DFT results

[r²SCAN] Sc3IrAl3Ge2 (P-62m): germanium 4s occupation number per atom = 1.3, occupied Ge 4s band center relative to the Fermi level = -9.55 eV, germanium 4p occupation number per atom = 3.3, occupied Ge 4p band center relative to the Fermi level = -3.48 eV
[r²SCAN+rVV10] NH4CdPO4·H2O (Pnma): nitrogen 2p occupation number per atom = 4.2, centroid of the occupied N 2p PDOS (E_VBM = 0) = -7.23 eV, hydrogen 1s occupation number per atom = 0.4, centroid of the occupied H 1s PDOS (E_VBM = 0) = -7.35 eV, cadmium 4d occupation number per atom = 9.9, centroid of the occupied Cd 4d PDOS (E_VBM = 0) = -5.98 eV
[r²SCAN] ZrCoPdIn (F-43m): zirconium 4d occupation number per atom = 3.1, occupied Zr 4d band center relative to the Fermi level = -2.51 eV, cobalt 3d occupation number per atom = 7.7, occupied Co 3d band center relative to the Fermi level = -2.41 eV, palladium 4d occupation number per atom = 9.2, occupied Pd 4d band center relative to the Fermi level = -3.80 eV
[r²SCAN+rVV10] ordered Ba0.25Sr0.5Ca0.25Se (P2/m): barium 5p occupation number per atom = 6.0, centroid of the occupied Ba 5p PDOS (E_VBM = 0) = -11.74 eV, selenium 4p occupation number per atom = 5.5, centroid of the occupied Se 4p PDOS (E_VBM = 0) = -1.19 eV
[r²SCAN] BaPd4Ga4 (I4/m): barium 5p occupation number per atom = 5.9, occupied Ba 5p band center relative to the Fermi level = -14.00 eV, palladium 4d occupation number per atom = 9.3, occupied Pd 4d band center relative to the Fermi level = -3.37 eV, gallium 4s occupation number per atom = 1.2, occupied Ga 4s band center relative to the Fermi level = -6.74 eV
[r²SCAN] ordered CaMg0.2Zn0.8 (P4/mmm): zinc 3d occupation number per atom = 10, occupied Zn 3d band center relative to the Fermi level = -7.16 eV
[r²SCAN] Y4Sn2N (I4/mmm): nitrogen 2p occupation number per atom = 4.1, occupied N 2p band center relative to the Fermi level = -4.06 eV
[r²SCAN] LaYSi (I4/mmm): lanthanum 5d occupation number per atom = 2.1, occupied La 5d band center relative to the Fermi level = -1.48 eV, lanthanum 4f occupation number per atom = 0.1, occupied La 4f band center relative to the Fermi level = -1.21 eV, yttrium 4d occupation number per atom = 2.0, occupied Y 4d band center relative to the Fermi level = -1.63 eV
[r²SCAN] NaGaSi2O6 clinopyroxene: oxygen 2p occupation number per atom = 5.1, centroid of the occupied O 2p PDOS (E_VBM = 0) = -2.52 eV
[r²SCAN+U] Co3B7O13Br (F222): cobalt 3d occupation number per atom = 7.2, centroid of the occupied Co 3d PDOS (E_VBM = 0) = -2.48 eV, boron 2p occupation number per atom = 1.1, centroid of the occupied B 2p PDOS (E_VBM = 0) = -6.05 eV, oxygen 2p occupation number per atom = 5.0, centroid of the occupied O 2p PDOS (E_VBM = 0) = -3.88 eV
[r²SCAN] ordered Ga1.5Al0.5O3 (P-1): oxygen 2p occupation number per atom = 5.0, centroid of the occupied O 2p PDOS (E_VBM = 0) = -2.57 eV
[r²SCAN+rVV10] Cu2CdI2Br2 (P2): bromine 4p occupation number per atom = 5.6, centroid of the occupied Br 4p PDOS (E_VBM = 0) = -3.87 eV
[r²SCAN+rVV10] C10H10F3NO7 (P-1): nitrogen 2p occupation number per atom = 3.7, centroid of the occupied N 2p PDOS (E_VBM = 0) = -4.99 eV, fluorine 2p occupation number per atom = 5.2, centroid of the occupied F 2p PDOS (E_VBM = 0) = -5.28 eV
[r²SCAN+rVV10] CsSrZnCl5 (C2/c): cesium 5p occupation number per atom = 6.0, centroid of the occupied Cs 5p PDOS (E_VBM = 0) = -5.56 eV, zinc 3d occupation number per atom = 10, centroid of the occupied Zn 3d PDOS (E_VBM = 0) = -4.53 eV, chlorine 3p occupation number per atom = 5.8, centroid of the occupied Cl 3p PDOS (E_VBM = 0) = -0.84 eV
[r²SCAN] V12AlSn2Sb (Pmmm): vanadium 3d occupation number per atom = 4.0, occupied V 3d band center relative to the Fermi level = -1.38 eV, aluminum 3p occupation number per atom = 2.6, occupied Al 3p band center relative to the Fermi level = -2.51 eV, tin 5s occupation number per atom = 1.3, occupied Sn 5s band center relative to the Fermi level = -8.61 eV
[r²SCAN] Nb3Ir2In3 (P-62m): niobium 4d occupation number per atom = 4.2, occupied Nb 4d band center relative to the Fermi level = -2.69 eV, iridium 5d occupation number per atom = 7.9, occupied Ir 5d band center relative to the Fermi level = -3.43 eV, indium 5s occupation number per atom = 1.0, occupied In 5s band center relative to the Fermi level = -6.53 eV
[r²SCAN] CaPd4In3 (P4/mmm): palladium 4d occupation number per atom = 9.4, occupied Pd 4d band center relative to the Fermi level = -3.17 eV, indium 5s occupation number per atom = 1.1, occupied In 5s band center relative to the Fermi level = -6.32 eV, indium 5p occupation number per atom = 2.2, occupied In 5p band center relative to the Fermi level = -3.27 eV
[r²SCAN] La7Ir5In6Ge3 (P-6): lanthanum 5d occupation number per atom = 2.1, occupied La 5d band center relative to the Fermi level = -2.38 eV, lanthanum 4f occupation number per atom = 0.2, occupied La 4f band center relative to the Fermi level = -1.56 eV, iridium 5d occupation number per atom = 8.1, occupied Ir 5d band center relative to the Fermi level = -2.38 eV
[r²SCAN] La4Ru2Zn (R-3m): lanthanum 5d occupation number per atom = 2.2, occupied La 5d band center relative to the Fermi level = -1.76 eV, lanthanum 4f occupation number per atom = 0.2, occupied La 4f band center relative to the Fermi level = -1.63 eV, ruthenium 4d occupation number per atom = 7.5, occupied Ru 4d band center relative to the Fermi level = -1.90 eV
[r²SCAN] CaCo2GeAs (I4mm): arsenic 4s occupation number per atom = 1.6, occupied As 4s band center relative to the Fermi level = -12.15 eV, arsenic 4p occupation number per atom = 4.0, occupied As 4p band center relative to the Fermi level = -4.39 eV
[r²SCAN] Ca2Zn17 (R-3m): zinc 3d occupation number per atom = 10, occupied Zn 3d band center relative to the Fermi level = -7.72 eV
[r²SCAN] MgZrNiCu (F-43m): zirconium 4d occupation number per atom = 3.5, occupied Zr 4d band center relative to the Fermi level = -2.22 eV, nickel 3d occupation number per atom = 8.9, occupied Ni 3d band center relative to the Fermi level = -1.83 eV, copper 3d occupation number per atom = 9.7, occupied Cu 3d band center relative to the Fermi level = -3.43 eV
[r²SCAN+rVV10] KBSe2 (R-3c): potassium 3p occupation number per atom = 6.0, centroid of the occupied K 3p PDOS (E_VBM = 0) = -13.32 eV, boron 2p occupation number per atom = 2.3, selenium 4p occupation number per atom = 4.5, centroid of the occupied Se 4p PDOS (E_VBM = 0) = -2.29 eV
[r²SCAN+rVV10] K2YPaS4 (P2/m): sulfur 3p occupation number per atom = 4.8, occupied S 3p band center relative to the Fermi level = -4.14 eV
[r²SCAN] K2Se2O7 (C2/c): potassium 3p occupation number per atom = 6.0, centroid of the occupied K 3p PDOS (E_VBM = 0) = -10.33 eV, selenium 4p occupation number per atom = 1.5, centroid of the occupied Se 4p PDOS (E_VBM = 0) = -4.88 eV, oxygen 2p occupation number per atom = 4.9, centroid of the occupied O 2p PDOS (E_VBM = 0) = -1.86 eV
[r²SCAN+rVV10] C16H10CuF6N2O2 (P-1): carbon 2p occupation number per atom = 2.6, centroid of the occupied C 2p PDOS (E_VBM = 0) = -5.84 eV, oxygen 2p occupation number per atom = 4.7, centroid of the occupied O 2p PDOS (E_VBM = 0) = -4.53 eV, fluorine 2p occupation number per atom = 5.1, centroid of the occupied F 2p PDOS (E_VBM = 0) = -6.78 eV
[r²SCAN] melilite-type Ba2CdGe2O7: germanium 4p occupation number per atom = 1.0, centroid of the occupied Ge 4p PDOS (E_VBM = 0) = -3.25 eV, oxygen 2p occupation number per atom = 5.2, centroid of the occupied O 2p PDOS (E_VBM = 0) = -1.61 eV
[r²SCAN] Zr4SnC2S (P-6m2): zirconium 4d occupation number per atom = 2.9, occupied Zr 4d band center relative to the Fermi level = -3.18 eV, tin 5s occupation number per atom = 1.5, occupied Sn 5s band center relative to the Fermi level = -7.62 eV, tin 5p occupation number per atom = 2.8, occupied Sn 5p band center relative to the Fermi level = -2.94 eV
[r²SCAN] Mg5Pd2Sn4 (Pbam): palladium 4d occupation number per atom = 9.6, occupied Pd 4d band center relative to the Fermi level = -3.44 eV, tin 5s occupation number per atom = 1.7, occupied Sn 5s band center relative to the Fermi level = -7.32 eV, tin 5p occupation number per atom = 3.4, occupied Sn 5p band center relative to the Fermi level = -3.06 eV
[r²SCAN] Ag3In2Ga5 (C2/c): gallium 4s occupation number per atom = 1.2, occupied Ga 4s band center relative to the Fermi level = -6.16 eV, gallium 4p occupation number per atom = 2.1, occupied Ga 4p band center relative to the Fermi level = -3.78 eV
[r²SCAN+rVV10] Ba2Ag3Sb5 (C2/c): barium 5p occupation number per atom = 6.0, occupied Ba 5p band center relative to the Fermi level = -14.11 eV, silver 4d occupation number per atom = 9.8, occupied Ag 4d band center relative to the Fermi level = -5.14 eV, antimony 5s occupation number per atom = 1.8, occupied Sb 5s band center relative to the Fermi level = -9.34 eV
[r²SCAN] TlGeTaS5 (P-1): tantalum 5d occupation number per atom = 3.5, sulfur 3p occupation number per atom = 4.5, centroid of the occupied S 3p PDOS (E_VBM = 0) = -2.17 eV